1. GeCu3 (P63/mmc): DFT (PBEsol) unit cell volume (Z = 2) 97.79 Å³
2. Au5Ag3 (Amm2): MACE-MPA-0 (machine-learned potential) unit cell volume 288.3 Å³, number of atoms in the cell 16